First-principles data

1T-NbS₂
functional: optB88-vdW
volume of the unit cell: 59.23 Å³
number of atoms in the cell: 3

FeCoPtNi [R3m]
functional: PBE
volume of the unit cell (hexagonal axes): 151.7 Å³
number of atoms in the cell: 12

Zr₃Au₂Ga [P4/mmm]
functional: PBEsol
conventional cell volume (Z = 1): 111.3 Å³

Ta₂Ge [I4/mcm]
functional: HSE06
unit cell volume: 200.4 Å³
number of formula units Z: 4
volume per atom: 16.70 Å³

Cs₃RbRu₂O₈ [P-3m1]
functional: r2SCAN
cell volume V: 310.1 Å³
number of formula units Z: 1
volume per atom: 22.15 Å³

TlNdTe₂ [R-3m]
functional: r²SCAN+rVV10
unit cell volume (hexagonal axes): 430.3 Å³
number of formula units Z: 3

PdGe₁₃Si₁₇P [P1]
functional: r2SCAN
unit-cell volume (32 atoms): 672.0 Å³
volume per atom: 21.00 Å³

AgHg₂GaSe₂S₂ [Fmm2]
functional: TPSSh
unit cell volume (Z = 4): 828.2 Å³